{"formula": "monoclinic CaV₃O(PO₄)₃", "sg": "P2₁, No. 4", "xc": "r2SCAN+U", "energy above hull [meV/atom]": 16, "density [g/cm³]": 3.41}
{"formula": "orthorhombic LaNb₂N₃", "sg": "Immm, No. 71", "xc": "DFT (r2SCAN)", "resistivity times mean free path along worst axis [×10⁻¹⁶ Ω m²]": 20.5}
{"formula": "monoclinic AgNCO", "sg": "P2₁/m, No. 11", "case": "+2% (001) biaxial strain, out-of-plane dimension fixed", "xc": "rVV10", "lowest optical phonon at the zone centre (negative if imaginary) [cm⁻¹]": 40.03}
{"formula": "rhombohedral Ac₂RhBr", "sg": "R3̄m, No. 166", "xc": "r2SCAN+rVV10", "electrons per atom (filled shells, Br 4p)": 5.3, "band centre from the Fermi level (filled shells, Br 4p) [eV]": -5.72}
{"formula": "LaRuRhSi2", "sg": "I-4m2", "xc": "DFT (r2SCAN)", "energy of formation [eV per atom]": -1.06}
{"formula": "tetragonal VNi₁₂In₃", "sg": "P4/mmm, No. 123", "xc": "DFT (r2SCAN)", "electrons per atom (filled shells, In 5p)": 2.5, "band centre from the Fermi level (filled shells, In 5p) [eV]": -4.07}
{"formula": "tetragonal Mg₄CdO₅", "sg": "I4/m, No. 87", "xc": "hybrid DFT (HSE06)", "theoretical smallest direct gap [eV]": 4.874}
{"formula": "cubic V₅SiO₈", "sg": "F4̄3m, No. 216", "xc": "hybrid DFT (HSE06)", "mean altermagnetic splitting in HSE06 [eV]": 0.040}
{"formula": "tetragonal InVO₄", "sg": "I4₁/amd, No. 141", "xc": "DFT (r2SCAN)", "field gradient Vzz (In) [×10²¹ V/m²]": 12.7, "field gradient's asymmetry (In)": 0.00, "quadrupole coupling size (In) [MHz]": 236, "highest NQR line (In) [MHz]": 39.4, "field gradient Vzz (V) [×10²¹ V/m²]": -1.20, "field gradient's asymmetry (V)": 0.00}
{"formula": "tetragonal NiTa₂O₆", "sg": "P4₂/mnm, No. 136", "xc": "DFT (PBEsol)", "longitudinal speed of sound [km/s]": 6.11, "transverse speed of sound [km/s]": 3.21, "Debye temperature [K]": 468}
{"formula": "orthorhombic Nb₁₄S₅", "sg": "Pnma, No. 62", "xc": "DFT (r2SCAN)", "states at the Fermi level per eV per atom of its element (Nb 4d)": 0.60, "states at the Fermi level per eV per atom of its element (S 3p)": 0.066}
{"formula": "rhombohedral MgCdTeSe", "sg": "R3m, No. 160", "case": "hole transport", "xc": "HSE06 + spin-orbit coupling", "Seebeck coefficient at 900 K (doping 1e+18 per cm³) [μV/K]": 574, "Seebeck coefficient at 900 K (doping 1e+19 per cm³) [μV/K]": 377, "Seebeck coefficient at 900 K (doping 1e+20 per cm³) [μV/K]": 187, "Seebeck coefficient at 900 K (doping 1e+21 per cm³) [μV/K]": 64}